Calculated properties

DFT-r2SCAN run on LuNiAs (P63/mmc, hexagonal) finished: cell volume V (6 atoms) = 102.9 Å³
r2SCAN+rVV10 run on Mn3Cr2S6 (P-31m, trigonal) finished: cell volume V (Z = 1) = 186.0 Å³
MACE-MPA-0 (machine-learned potential) run on HfMoCo2Si2 (Pmn21, orthorhombic) finished: cell volume V = 159.8 Å³, number of atoms in the cell = 12
r2SCAN+rVV10 run on Fr2CuSb (Cmcm) finished: cell volume V (Z = 4) = 652.6 Å³, volume per atom = 40.79 Å³